Calculated properties

Nb3Ni2 (I4/mmm) was studied in r²SCAN, where its Nb 4d partial density of states at the Fermi level per eV per Nb atom equals 0.86 and its Ni 3d partial density of states at the Fermi level per eV per Ni atom equals 0.52.
Within HSE06+D3(BJ), HfMo3S6Te2 (P3m1) is found to have an electronic density of states near the Fermi level (within about 0.4 eV) of 0.112 states/eV per atom.